orthorhombic Rh2O3 [Pbcn, No. 60], Mn dopant on a Rh site (Mn(Rh)), in the growth that favours it most | r2SCAN with HSE06 band edges (remark: further charges may be stable) | E_form (EF at midgap) 0.33 eV